- nickel(II) tungstate (space group P2/c): r2SCAN+U Λ50 (r2SCAN+U phonon BTE, 300 K) 37.9 nm, Γ_4ph/Γ_total of heat-carrying phonons at room temperature (r2SCAN+U, BTE) 3.5 %, increase in κL for isotopically pure versus natural material at room temperature in r2SCAN+U 0.88 %